optB86b-vdW run on rutile SnO2 (P42/mnm) finished: formation energy = -1.8 eV/atom [experiment: formation enthalpy -580.7 kJ/mol (tetragonal, 298 K)]